## potassium acid sulfate (KHSO4) in P2_12_12_1, orthorhombic
r2SCAN results
formation energy: -1.65 eV/atom
measured: KHSO4 (Pbca): formation enthalpy -1160.6 kJ/mol (298.15 K)

## P2PaRh2 in P-3m1, trigonal
r2SCAN results
formation energy: -1.11 eV/atom